First-principles data

formula & symmetry & method & remark & result \\
\hline
Mn$_{4}$Ni$_{3}$Al & Immm & PBEsol & doubtful & D$_{calc}$ 7.918 g/cm³; mean nearest-neighbor separation 2.439 Å; lattice constant a 3.518 Å; lattice parameter b 3.591 Å; length of lattice vector c 14.04 Å; mean Ni-site bond distance (CN = 14) 2.651 Å \\
Na2PdSiP2 & Ibam & r²SCAN & - & number of electrons in occupied 4d states per Pd atom 9.4; occupied Pd 4d band centre relative to the VBM -2.78 eV; number of electrons in occupied 3p states per Si atom 2.5; number of electrons in occupied 3p states per P atom 4.1; occupied P 3p band centre relative to the VBM -3.44 eV \\